Calculated properties

Formula & Space group & Method & Result \\
\hline
Ag2SnTe2 & C2/c & r²SCAN+rVV10 shifted to the HSE06 gap & theoretical offset of the absorption onset above the band gap 0.43 eV; direct absorption onset at α = 10 μm⁻¹ 1.24 eV; optical absorption coefficient for vertical transitions at a wavelength of 589 nm 65 per μm; ideal solar cell efficiency for a 0.5 μm thick absorber with direct absorption only 14.0 % \\
Cd2PoSe & P-4m2 & r²SCAN+rVV10 & mean Bader charge on cadmium atoms 0.66 e; mean Bader charge on polonium atoms -0.50 e; mean Bader charge on selenium atoms -0.81 e \\
BaSc(BO3)2 & C2/c & HSE06 & max abs(m) in O atomic spheres 0.16 μB \\
SmAl3(BO3)4 & R32 & a fit to the RPA's screening (on r²SCAN's bands) & range-separation parameter μ 1.48 Å⁻¹ \\